Calculations on BiNbO4 (bismuth niobium oxide) in Cmc21, No. 36 (under biaxial strain of -1.5% in the (001) plane) with MACE-MPA-0 (machine-learned potential) yield an E(ε) − E(0) of 4.279 meV/atom and an average of the two in-plane principal stresses (tension taken as positive) of -3.136 GPa.

Calculations on hole-type charge carriers in Ca3Ga5 intermetallic in Cmcm, No. 63 with HSE06 + spin-orbit coupling yield a S at carrier concentration 1e+20 cm⁻³ and T = 300 K of 5 uV/K and a S at carrier concentration 1e+21 cm⁻³ and T = 300 K of 3 uV/K.

Calculations on CoNiSi4 in P4/mmm with DFT-r2SCAN yield a sum of the 0 K compliance matrix elements S11 and S12 of 4.33 1/TPa, a 0 K compliance matrix element S13 of -2.50 1/TPa and a 0 K compliance matrix element S33 of 6.80 1/TPa.

With DFT-HSE06, we obtain for NH4CdPO4·H2O in Pnma, No. 62 a computed band gap Eg of 5.27 eV.